Task: estimate the r²SCAN result for monoclinic La3Pt2Al4 (No. 12).
Answer: unscreened intraband plasma energy 2.80 eV, lowest bare plasma energy over all polarisations 1.99 eV, energy of the lowest plasmon mode 12.57 eV, plasmonic quality factor −ε1/ε2 at 633 nm 0.22, fraction of incident sunlight absorbed by an opaque specimen 41 % and light transmittance τv of a 10 nm layer 29 %

Task: estimate the r²SCAN result for tetragonal La2Cu4AuGa3 (No. 115).
Answer: unscreened intraband plasma energy 4.29 eV, lowest bare plasma energy over all polarisations 3.47 eV, energy of the lowest plasmon mode 12.73 eV, plasmonic quality factor −ε1/ε2 at 633 nm 0.62, fraction of incident sunlight absorbed by an opaque specimen 35 % and light transmittance τv of a 10 nm layer 35 %

Task: estimate the r²SCAN result for Sr2CaAu4Sn3 (P-4m2).
Answer: unscreened intraband plasma energy 3.97 eV, lowest bare plasma energy over all polarisations 3.90 eV, energy of the lowest plasmon mode 11.63 eV, fraction of incident sunlight absorbed by an opaque specimen 43 %, light transmittance τv of a 10 nm layer 26 % and width of the hyperbolic region 0.00 eV

Q: What does r²SCAN give for orthorhombic Cu2Au5Si (No. 63)?
A: The unscreened intraband plasma energy is 4.92 eV, the lowest bare plasma energy over all polarisations is 4.78 eV, the plasmonic quality factor −ε1/ε2 at 633 nm is 0.91, the fraction of incident sunlight absorbed by an opaque specimen is 30 %, the light transmittance τv of a 10 nm layer is 29 % and the width of the hyperbolic region is 0.00 eV.

Task: estimate the r²SCAN result for monoclinic Au8Zn2Sn (No. 12).
Answer: unscreened intraband plasma energy 6.25 eV, lowest bare plasma energy over all polarisations 5.99 eV, plasmonic quality factor −ε1/ε2 at 633 nm 1.1, fraction of incident sunlight absorbed by an opaque specimen 24 %, light transmittance τv of a 10 nm layer 26 % and width of the hyperbolic region 0.00 eV

Q: What does r²SCAN give for C14 TiMn2?
A: The unscreened intraband plasma energy is 2.01 eV, the energy of the lowest plasmon mode is 16.82 eV, the fraction of incident sunlight absorbed by an opaque specimen is 42 %, the light transmittance τv of a 10 nm layer is 19 % and the mean ε2 over 800–2500 nm (interband only, no Drude term) is 42.

Q: What does r²SCAN+rVV10 give for trigonal Pd2InTe3 (No. 164)?
A: The unscreened intraband plasma energy is 3.53 eV, the lowest bare plasma energy over all polarisations is 3.04 eV, the energy of the lowest plasmon mode is 16.26 eV, the plasmonic quality factor −ε1/ε2 at 633 nm is 0.42, the fraction of incident sunlight absorbed by an opaque specimen is 35 % and the light transmittance τv of a 10 nm layer is 21 %.

Task: estimate the r²SCAN result for tetragonal Hf4ZnGa10Al (No. 99).
Answer: unscreened intraband plasma energy 4.63 eV, lowest bare plasma energy over all polarisations 3.23 eV, energy of the lowest plasmon mode 15.28 eV, fraction of incident sunlight absorbed by an opaque specimen 40 %, light transmittance τv of a 10 nm layer 12 % and width of the hyperbolic region 0.00 eV

Task: estimate the r²SCAN result for Ta4Nb4Ru (I4/mmm).
Answer: unscreened intraband plasma energy 5.70 eV, lowest bare plasma energy over all polarisations 4.85 eV, energy of the lowest plasmon mode 14.30 eV, fraction of incident sunlight absorbed by an opaque specimen 34 %, light transmittance τv of a 10 nm layer 16 % and width of the hyperbolic region 0.00 eV

Task: estimate the r²SCAN result for tetragonal BaScPt2Al (No. 119).
Answer: unscreened intraband plasma energy 3.77 eV, lowest bare plasma energy over all polarisations 3.34 eV, energy of the lowest plasmon mode 12.12 eV, plasmonic quality factor −ε1/ε2 at 633 nm 0.18, fraction of incident sunlight absorbed by an opaque specimen 46 % and light transmittance τv of a 10 nm layer 38 %

Task: estimate the r²SCAN result for tetragonal SrLa8Co4 (No. 87).
Answer: unscreened intraband plasma energy 2.22 eV, lowest bare plasma energy over all polarisations 1.91 eV, energy of the lowest plasmon mode 9.54 eV, plasmonic quality factor −ε1/ε2 at 633 nm 0.18, fraction of incident sunlight absorbed by an opaque specimen 40 % and light transmittance τv of a 10 nm layer 24 %

Task: estimate the r²SCAN result for hexagonal LaRhPt (No. 187).
Answer: unscreened intraband plasma energy 1.63 eV, lowest bare plasma energy over all polarisations 1.53 eV, energy of the lowest plasmon mode 9.39 eV, fraction of incident sunlight absorbed by an opaque specimen 43 %, light transmittance τv of a 10 nm layer 14 % and width of the hyperbolic region 0.00 eV